We ran r²SCAN on RhLaCN [P4/nmm] and found that its ρ × λ (worst axis) is 16.4 ×10⁻¹⁶ Ω m².

We ran r²SCAN on CoTiSc [P-62m] and found that its CIE L* is 77, its CIELAB a* is 1, its b* value is -6 and its chroma (C*ab) is 6.

We ran r²SCAN on SnHgLi2S2Te2 [C2] and found that its energy relative to the ordered Fmm2 structure is -9.824 meV atom⁻¹.

When TiAl2Sr3O9 [P-3m1] is calculated with r²SCAN (remark: metallic, and in good metals electrons carry most of the heat), the B/G ratio is 1.86, the longitudinal sound velocity is 7.71 km s⁻¹, the shear wave velocity is 4.31 km s⁻¹, the mean acoustic wave velocity is 4.80 km s⁻¹, the Debye temperature TD is 637 K and the minimum lattice thermal conductivity κ_min is 1.8 W m-1 K-1.